Formula & Method & Remark & Theoretical electronic band gap taking tail states into account [eV] \\
\hline
amorphous Si95Ta5 oxynitride with 25% N & hybrid DFT (HSE06) & a learned potential made the glass & 3.998 \\
non-crystalline 67.5SiO2-22.5Al2O3-9.9Y2O3 (mol%) & hybrid DFT (HSE06) & a learned potential made the glass & 5.554 \\